Computed values

orthorhombic Ba$_3$Li$_4$P$_4$ (Immm, #71) | DFT-r2SCAN | nearest neighbours (P–P): 2.25 Å | nearest neighbours (Li–P): 2.70 Å | nearest neighbours (Li–Ba): 3.23 Å | nearest neighbours (Ba–P): 3.26 Å
rhombohedral Sr$_6$CaZrB$_6$O$_{18}$ (R-3, #148) | r2SCAN shifted to the HSE06 gap | onset of direct absorption at 1 per μm: 6.16 eV | calculated onset above band gap: 0.07 eV | onset of direct absorption at 10 per μm: 6.26 eV | direct absorption at 589 nm: 0.00 per μm | efficiency of an ideal solar cell 0.5 μm thick by direct absorption: 0.0 %
orthorhombic ZnTi (Pmma, #51) | DFT-r2SCAN | colour CIELAB (L*): 80 | colour CIELAB (a*): -2 | colour CIELAB (b*): 2 | colour CIELAB (C*): 3
orthorhombic SnAg$_2$STe$_2$ (Cmc2$_1$, #36) | DFT-PBEsol | formation energy: -0.11 eV per atom
CaMn3Ge (Cm) | DFT-r2SCAN | volume: 19.6 Å³ per atom
MoAl2 (I4/mmm), on the lattice of CoAl2 | DFT-r2SCAN | density of states within about 0.2 eV of the Fermi level: 0.781 states/eV per atom | mean Fermi velocity: 3.473 10⁵ m/s
monoclinic GaCuTeSe (Cc, #9) | HSE06 + spin-orbit coupling | undoped Seebeck coefficient (900 K): -446 μV/K
orthorhombic PdWSi (Pnma, #62) | DFT-HSE06 (remark: doubtful: it includes the strain energy of another functional's geometry) | formation energy: -0.23 eV per atom
ZrPS (P4/nmm) | DFT-r2SCAN | nearest neighbours (P–P): 2.56 Å | nearest neighbours (Zr–P): 2.70 Å | nearest neighbours (Zr–S): 2.72 Å
monoclinic CH$_3$NH$_3$AsO$_2$·H$_2$O (P2$_1$, #4), mobile holes (h⁺) | r2SCAN + spin-orbit coupling | Seebeck coefficient at 900 K (doping 1e+18 per cm³): 684 μV/K | Seebeck coefficient at 900 K (doping 1e+19 per cm³): 485 μV/K | Seebeck coefficient at 900 K (doping 1e+20 per cm³): 287 μV/K | Seebeck coefficient at 900 K (doping 1e+21 per cm³): 94 μV/K
Cs2GeI2Br4 (I4/mmm) | r2SCAN+rVV10 shifted to the HSE06 gap | refractive index at long wavelengths: 2.10 | electronic permittivity: 4.42 | refractive index at 589 nm: 2.16 | birefringence at long wavelengths: 0.118 | birefringence at 589 nm: 0.119 | onset of direct absorption at 1 per μm: 1.45 eV
Sc3GaO6 (R-3), Cl on O's site, site 18f at 0.03 0.21 0.4, in the growth that favours it most | r2SCAN with HSE06 band edges | formation energy with Fermi level at valence band top (charge +1): -1.36 eV | formation energy with Fermi level at valence band top (charge -1): 9.06 eV
NbNi4 (I4/m) | DFT-r2SCAN | magnetic moment: 0.00 μB per atom
cubic ordered GaAs$_{0.75}$P$_{0.25}$ (P-43m, #215) | DFT-r2SCAN | isochoric specific heat at 298 K: 0.342 J/(g K)
monoclinic Bi$_6$TiO$_{16}$P$_2$ (C2, #5) | DFT-r2SCAN (remark: signs depend on the cell's orientation) | second-harmonic coefficient (d16): 1.95 pm/V | second-harmonic coefficient (d22): 1.56 pm/V | second-harmonic coefficient (d23): 0.46 pm/V | second-harmonic coefficient (d14): -0.30 pm/V
monoclinic Ag$_6$F$_5$ (C2/m, #12) | DFT-r2SCAN | unscreened plasma energy of free electrons: 2.41 eV | least unscreened plasma energy over polarisations: 1.82 eV | lowest plasmon: 1.04 eV | interband onset: 1.15 eV | width of clear window above plasmon: 0.12 eV | sunlight absorbed by an opaque piece: 76 %
RaGa2Te4 (I422) | r2SCAN+rVV10 shifted to the HSE06 gap | refractive index at long wavelengths: 2.69 | electronic permittivity: 7.25 | refractive index at 589 nm: 3.07 | birefringence at long wavelengths: 0.253 | birefringence at 589 nm: 0.333 | onset of direct absorption at 1 per μm: 2.36 eV
a-SiO$_x$N$_y$ (O:N = 60:40) | r2SCAN+rVV10 (remark: a learned potential made the glass; this method failed its lab check; its conductivities tend to be low) | Allen-Feldman thermal conductivity at 300 K: 1.14 W/(m K) | thermal diffusivity at 300 K: 0.588 mm²/s
trigonal AlInBaF$_6$ (P3m1, #156) | DFT-r2SCAN | elastic constant (C11): 90.4 GPa | elastic constant (C12): 52.1 GPa | elastic constant (C13): 30.3 GPa | elastic constant (C33): 55.7 GPa | elastic constant (C44): 19.4 GPa | elastic constant (C14): -1.6 GPa
monoclinic Cr$_2$Rb$_2$O$_7$ (C2/c, #15) | DFT-r2SCAN | mean Bader basin volume (Rb): 25.8 Å³ | mean Bader basin volume (Cr): 7.4 Å³ | mean Bader basin volume (O): 18.3 Å³
MnCr2Se4 (Fd-3m) | r2SCAN + spin-orbit coupling | orbital moments (spins along a, Mn): 0.008 μB | orbital moments (spins along a, Cr): -0.004 μB | orbital moments (spins along a, Se): 0.003 μB
scheelite-type MoCaO$_4$, (001) plane strained biaxially by +2%, remaining dimensions unchanged | DFT-r2SCAN | mean distance to the nearest neighbour: 1.893 Å | shortest distance from Ca to its first shell of neighbours: 2.458 Å | longest distance from Ca to its first shell of neighbours: 2.537 Å
orthorhombic Hf$_2$N (Pnnm, #58), (010) surface plane, 10.9 Å thick film | optB88-vdW | density of states within about 0.2 eV of the Fermi level: 0.714 states/eV per atom
orthorhombic PdBa$_2$O$_3$ (Immm, #71) | GAM | calculated band gap: 0.00 eV